Crystal & Space group & Functional & Result \\
\hline
Rb$_{2}$Nd(NO$_{3}$)$_{5}$·4H$_{2}$O & Cc & r2SCAN & cell volume V 1708 Å³; number of formula units Z 4; volume per atom 12.20 Å³ \\
SrW$_{31}$ & Fm-3m & r2SCAN & unit cell volume 2071 Å³; number of atoms in the cell 128 \\